Simulation summary

r²SCAN+rVV10 predicts that Mg₁₀(CN₂)₉Br₂ (P-3m1, no. 164) has a total spin moment of 0.00 μB per formula unit.